Sn₆PdSr₂ (P3̄m1, no. 164) by r2SCAN => convex hull distance ΔE_hull 46 meV per atom, atomization energy per atom 3.51 eV/atom, D(EF) 0.37 per eV per atom, γ_bare 7.74 mJ/(mol K²), volumetric mass density 6.80 g cm⁻³, spin-orbit-corrected formation energy per atom -0.481 eV/atom
RuTi₆Sb₂ (P6̄2m, no. 189) by r2SCAN => convex hull distance ΔE_hull 92 meV per atom, atomization energy per atom 4.86 eV/atom, D(EF) 0.81 per eV per atom, γ_bare 17.10 mJ/(mol K²), volumetric mass density 6.52 g cm⁻³, spin-orbit-corrected formation energy per atom -0.474 eV/atom
Y2Fe12P7 (P-6) by r2SCAN => convex hull distance ΔE_hull 39 meV per atom, atomization energy per atom 4.74 eV/atom, D(EF) 0.43 per eV per atom, γ_bare 21.2 mJ/(mol K²), volumetric mass density 6.67 g cm⁻³
Cu₂ThSrSi₂ (P3̄m1, no. 164) by r2SCAN => convex hull distance ΔE_hull 0.0 meV per atom, atomization energy per atom 4.72 eV/atom, D(EF) 0.29 per eV per atom, γ_bare 4.14 mJ/(mol K²), volumetric mass density 6.50 g cm⁻³, spin-orbit-corrected formation energy per atom -0.579 eV/atom
Al₄GaRh₅ (P4/mmm, no. 123) by r2SCAN => convex hull distance ΔE_hull 0.0 meV per atom, atomization energy per atom 5.52 eV/atom, D(EF) 0.21 per eV per atom, γ_bare 5.0 mJ/(mol K²), volumetric mass density 8.67 g cm⁻³
La2ScPt2 (P4/mbm) by r2SCAN => convex hull distance ΔE_hull 84 meV per atom, atomization energy per atom 5.67 eV/atom, D(EF) 1.08 per eV per atom, γ_bare 12.75 mJ/(mol K²), volumetric mass density 9.50 g cm⁻³, spin-orbit-corrected formation energy per atom -0.997 eV/atom
Ca2Ni7 (R-3m) by r2SCAN => convex hull distance ΔE_hull 0.0 meV per atom, atomization energy per atom 4.19 eV/atom, D(EF) 0.72 per eV per atom, γ_bare 15.21 mJ/(mol K²), volumetric mass density 6.51 g cm⁻³
Sr2AgZnN (P21/m) by r2SCAN => convex hull distance ΔE_hull 68 meV per atom, atomization energy per atom 2.98 eV/atom, D(EF) 0.35 per eV per atom, γ_bare 4.15 mJ/(mol K²), volumetric mass density 5.01 g cm⁻³
InY₅Te₄ (I4/m, no. 87) by r2SCAN+rVV10 => convex hull distance ΔE_hull 0.0 meV per atom, atomization energy per atom 4.85 eV/atom, D(EF) 0.37 per eV per atom, γ_bare 8.6 mJ/(mol K²), volumetric mass density 6.07 g cm⁻³, spin-orbit-corrected formation energy per atom -1.404 eV/atom
PtMg₂Ge₂ (C2/m, no. 12) by r2SCAN => convex hull distance ΔE_hull 27 meV per atom, atomization energy per atom 3.85 eV/atom, D(EF) 0.27 per eV per atom, γ_bare 3.20 mJ/(mol K²), volumetric mass density 7.10 g cm⁻³, spin-orbit-corrected formation energy per atom -0.471 eV/atom
Pt₁₇Co₁₂ (I4̄3m, no. 217) by r2SCAN => convex hull distance ΔE_hull 67 meV per atom, atomization energy per atom 5.36 eV/atom, D(EF) 0.71 per eV per atom, γ_bare 48.4 mJ/(mol K²), volumetric mass density 16.78 g cm⁻³, spin-orbit-corrected formation energy per atom -0.064 eV/atom
Er3Cu4Sn4 (C2/m) by r2SCAN (remark: 4f levels left out) => convex hull distance ΔE_hull 17 meV per atom, D(EF) 0.21 per eV per atom, γ_bare 5.3 mJ/(mol K²), volumetric mass density 9.25 g cm⁻³, spin-orbit-corrected formation energy per atom -0.542 eV/atom
tetranickel nitride (Ni₄N) (Pm3̄m, no. 221) by r2SCAN => convex hull distance ΔE_hull 90 meV per atom, D(EF) 0.89 per eV per atom, γ_bare 10.50 mJ/(mol K²), volumetric mass density 8.16 g cm⁻³
Bi₂Pd₇Se₂ (C2/m, no. 12) by r2SCAN => convex hull distance ΔE_hull 82 meV per atom, atomization energy per atom 3.71 eV/atom, D(EF) 0.38 per eV per atom, γ_bare 9.9 mJ/(mol K²), volumetric mass density 10.41 g cm⁻³, spin-orbit-corrected formation energy per atom -0.191 eV/atom
Y2RuZn (Fm-3m) by r2SCAN => convex hull distance ΔE_hull 29 meV per atom, atomization energy per atom 4.37 eV/atom, D(EF) 0.60 per eV per atom, γ_bare 5.64 mJ/(mol K²), volumetric mass density 6.86 g cm⁻³
Tl₂U₃Po₆ (C2/m, no. 12) by r2SCAN+rVV10 => convex hull distance ΔE_hull 26 meV per atom, atomization energy per atom 3.99 eV/atom, D(EF) 0.49 per eV per atom, γ_bare 12.8 mJ/(mol K²), volumetric mass density 9.08 g cm⁻³, spin-orbit-corrected formation energy per atom -0.483 eV/atom
Cu2Au8Sn (C2/m) by r2SCAN => convex hull distance ΔE_hull 38 meV per atom, atomization energy per atom 3.50 eV/atom, D(EF) 0.26 per eV per atom, γ_bare 6.8 mJ/(mol K²), volumetric mass density 16.14 g cm⁻³, spin-orbit-corrected formation energy per atom -0.012 eV/atom
Sn₃Rh₂Zr₃ (P6̄2m, no. 189) by r2SCAN => convex hull distance ΔE_hull 89 meV per atom, atomization energy per atom 5.41 eV/atom, D(EF) 0.58 per eV per atom, γ_bare 10.96 mJ/(mol K²), volumetric mass density 8.60 g cm⁻³, spin-orbit-corrected formation energy per atom -0.688 eV/atom
Ni₁₅CoGe₄ (P4/mmm, no. 123) by r2SCAN => convex hull distance ΔE_hull 13 meV per atom, atomization energy per atom 4.69 eV/atom, D(EF) 0.54 per eV per atom, γ_bare 25.4 mJ/(mol K²), volumetric mass density 9.32 g cm⁻³
Co₅MgY₂B₂ (P4/mbm, no. 127) by r2SCAN => convex hull distance ΔE_hull 150 meV per atom, atomization energy per atom 4.76 eV/atom, D(EF) 0.49 per eV per atom, γ_bare 11.5 mJ/(mol K²), volumetric mass density 6.68 g cm⁻³
HfPu₂Tl₃S₆ (C2/m, no. 12) by r2SCAN+rVV10 => convex hull distance ΔE_hull 47 meV per atom, atomization energy per atom 4.74 eV/atom, D(EF) 0.50 per eV per atom, γ_bare 14.2 mJ/(mol K²), volumetric mass density 8.01 g cm⁻³, spin-orbit-corrected formation energy per atom -1.387 eV/atom
Mn₃V₁₇Si₁₂ (Amm2, no. 38) by r2SCAN => convex hull distance ΔE_hull 6 meV per atom, atomization energy per atom 5.11 eV/atom, D(EF) 0.55 per eV per atom, γ_bare 41.3 mJ/(mol K²), volumetric mass density 5.59 g cm⁻³
FeNi2Ir (P4/mmm) by r2SCAN => convex hull distance ΔE_hull 9 meV per atom, atomization energy per atom 5.39 eV/atom, D(EF) 0.53 per eV per atom, γ_bare 5.04 mJ/(mol K²), volumetric mass density 12.65 g cm⁻³, spin-orbit-corrected formation energy per atom -0.115 eV/atom
Hf₅Ge₃B (P6₃/mcm, no. 193) by r2SCAN => convex hull distance ΔE_hull 10 meV per atom, atomization energy per atom 6.32 eV/atom, D(EF) 0.53 per eV per atom, γ_bare 11.16 mJ/(mol K²), volumetric mass density 12 g cm⁻³, spin-orbit-corrected formation energy per atom -0.802 eV/atom
Sn₂IrNiLa (P4/nmm, no. 129) by r2SCAN => convex hull distance ΔE_hull 0.0 meV per atom, atomization energy per atom 5.09 eV/atom, D(EF) 0.43 per eV per atom, γ_bare 5.05 mJ/(mol K²), volumetric mass density 10 g cm⁻³, spin-orbit-corrected formation energy per atom -0.635 eV/atom
Cu₄Pt₂Ni (P1, no. 1) by r2SCAN => convex hull distance ΔE_hull 81 meV per atom, atomization energy per atom 4.58 eV/atom, D(EF) 0.59 per eV per atom, γ_bare 9.80 mJ/(mol K²), volumetric mass density 13.24 g cm⁻³, spin-orbit-corrected formation energy per atom -0.063 eV/atom
RuY₂LaSr (P4/mmm, no. 123) by r2SCAN => convex hull distance ΔE_hull 88 meV per atom, atomization energy per atom 4.20 eV/atom, D(EF) 0.71 per eV per atom, γ_bare 8.35 mJ/(mol K²), volumetric mass density 4.84 g cm⁻³
YbP₅ (P2₁, no. 4) by r2SCAN => convex hull distance ΔE_hull 0.0 meV per atom, atomization energy per atom 3.70 eV/atom, D(EF) 0.41 per eV per atom, γ_bare 5.82 mJ/(mol K²), volumetric mass density 4.54 g cm⁻³, spin-orbit-corrected formation energy per atom -0.552 eV/atom
DyAuSn (P63mc) by r2SCAN (remark: 4f levels left out) => convex hull distance ΔE_hull 58 meV per atom, D(EF) 0.12 per eV per atom, γ_bare 0.84 mJ/(mol K²), volumetric mass density 11.33 g cm⁻³, spin-orbit-corrected formation energy per atom -0.919 eV/atom
ScCuSi (P63mc) by r2SCAN => convex hull distance ΔE_hull 0.0 meV per atom, atomization energy per atom 4.89 eV/atom, D(EF) 0.12 per eV per atom, γ_bare 0.87 mJ/(mol K²), volumetric mass density 4.83 g cm⁻³ [experimental value: ScCuSi (TiNiSi type, Pnma): density = 4.81 g/cm³ (X-ray density, X-ray diffraction)]
In₅CaO₈ (F4̄3m, no. 216) by r2SCAN => convex hull distance ΔE_hull 56 meV per atom, atomization energy per atom 4.59 eV/atom, D(EF) 0.09 per eV per atom, γ_bare 3.1 mJ/(mol K²), volumetric mass density 6.18 g cm⁻³
Pt₁₄PdW (P4/mmm, no. 123) by r2SCAN => convex hull distance ΔE_hull 20 meV per atom, atomization energy per atom 5.83 eV/atom, D(EF) 1.25 per eV per atom, γ_bare 47.0 mJ/(mol K²), volumetric mass density 20.56 g cm⁻³, spin-orbit-corrected formation energy per atom -0.097 eV/atom